DFT results

Task: estimate the r²SCAN+rVV10 result for Mn3As2 [P21/m].
Answer: density-of-states mass of the electrons 3.96 mₑ, electron mass in the lightest direction 1.28 mₑ, electron mass in the heaviest direction 4.46 mₑ, electrons' distance to the next band at their edge 0.09 eV, density-of-states mass of the holes 0.99 mₑ and hole mass in the lightest direction 0.30 mₑ

Task: estimate the DFT-r2SCAN result for Tl5Cd2F13 [I4/mmm].
Answer: density 7.73 g/cm³, energy above competing phases 40 meV/atom and cohesive energy 3.32 eV/atom